Calculations on YInO3 in P63cm with r2SCAN+rVV10 yield an energy separation to the next conduction band at the CBM of 1.11 eV, a minimum VB1–VB2 splitting over states near the VBM of 0.00 eV, a hole effective mass in the lightest direction of 1.49 m0, a largest principal effective mass of holes of 3.69 m0, a magnitude of the exchange splitting of the valence band edge of 0.00 eV and a vertical energy spacing from the valence band edge to the next band below of 0.11 eV.
With r2SCAN+rVV10, we obtain for Bi2GeO5 in Cmc2_1 an energy separation to the next conduction band at the CBM of 1.33 eV, a minimum VB1–VB2 splitting over states near the VBM of 0.23 eV, a hole effective mass in the lightest direction of 0.82 m0, a largest principal effective mass of holes of 7.56 m0, a magnitude of the exchange splitting of the valence band edge of 0.00 eV and a vertical energy spacing from the valence band edge to the next band below of 0.50 eV.
With r2SCAN, we obtain for Ga27As25N2 in P1 an energy separation to the next conduction band at the CBM of 1.24 eV, a minimum VB1–VB2 splitting over states near the VBM of 0.01 eV, a hole effective mass in the lightest direction of 0.18 m0, a largest principal effective mass of holes of 0.88 m0, a magnitude of the exchange splitting of the valence band edge of 0.00 eV and a vertical energy spacing from the valence band edge to the next band below of 0.07 eV.
Calculations on In2MgSe2S2 in R-3m with r2SCAN+rVV10 yield an energy separation to the next conduction band at the CBM of 1.16 eV, a minimum VB1–VB2 splitting over states near the VBM of 0.00 eV, a hole effective mass in the lightest direction of 1.88 m0, a largest principal effective mass of holes of 25.94 m0, a magnitude of the exchange splitting of the valence band edge of 0.00 eV and a vertical energy spacing from the valence band edge to the next band below of 0.21 eV.